DFT results

NaHoS2 (R-3m), conduction electrons by r2SCAN with spin–orbit coupling → peak relaxation-time-normalized power factor at 300 K 13 ×10¹⁰ W/(m K² s), peak relaxation-time-normalized power factor at 600 K 34 ×10¹⁰ W/(m K² s), peak relaxation-time-normalized power factor at 900 K 63 ×10¹⁰ W/(m K² s)
KAuS (Cmcm), mobile holes (h⁺) by HSE06 with spin–orbit coupling → peak relaxation-time-normalized power factor at 300 K 11 ×10¹⁰ W/(m K² s), peak relaxation-time-normalized power factor at 600 K 26 ×10¹⁰ W/(m K² s), peak relaxation-time-normalized power factor at 900 K 38 ×10¹⁰ W/(m K² s)
InS (P-6m2), mobile holes (h⁺) by r2SCAN with spin–orbit coupling → peak relaxation-time-normalized power factor at 300 K 6.5 ×10¹⁰ W/(m K² s), peak relaxation-time-normalized power factor at 600 K 15 ×10¹⁰ W/(m K² s)
Ba3Nb2O2(PO4)4 (P-1), mobile holes (h⁺) by r2SCAN with spin–orbit coupling → peak relaxation-time-normalized power factor at 300 K 5.0 ×10¹⁰ W/(m K² s), peak relaxation-time-normalized power factor at 600 K 6.2 ×10¹⁰ W/(m K² s)
MgNb4O10 (P1), conduction electrons by HSE06 with spin–orbit coupling → peak relaxation-time-normalized power factor at 300 K 13 ×10¹⁰ W/(m K² s), peak relaxation-time-normalized power factor at 600 K 26 ×10¹⁰ W/(m K² s), peak relaxation-time-normalized power factor at 900 K 36 ×10¹⁰ W/(m K² s)
ordered Mg0.5Zn0.5Se (P-4m2), mobile holes (h⁺) by r2SCAN with spin–orbit coupling → peak relaxation-time-normalized power factor at 300 K 8.5 ×10¹⁰ W/(m K² s), peak relaxation-time-normalized power factor at 600 K 29 ×10¹⁰ W/(m K² s), peak relaxation-time-normalized power factor at 900 K 55 ×10¹⁰ W/(m K² s)
CoAuS2 (R-3m), conduction electrons by HSE06 with spin–orbit coupling → peak relaxation-time-normalized power factor at 300 K 28 ×10¹⁰ W/(m K² s), peak relaxation-time-normalized power factor at 600 K 88 ×10¹⁰ W/(m K² s), peak relaxation-time-normalized power factor at 900 K 150 ×10¹⁰ W/(m K² s)
FeAsSe (P21/c), electrons by r2SCAN with spin–orbit coupling (remark: The undoped crystal's own electrons and holes change the coefficient by 10 μV/K or more up to 10¹⁹ per cm³ at 600 K and up to 10²⁰ at 900 K, and the second set's often at heavier doping and lower temperature too. Those values hang on the gap, and on giving electrons and holes the same relaxation time. r2SCAN usually makes a gap too narrow) → peak relaxation-time-normalized power factor at 300 K 11 ×10¹⁰ W/(m K² s), peak relaxation-time-normalized power factor at 600 K 31 ×10¹⁰ W/(m K² s), peak relaxation-time-normalized power factor at 900 K 44 ×10¹⁰ W/(m K² s)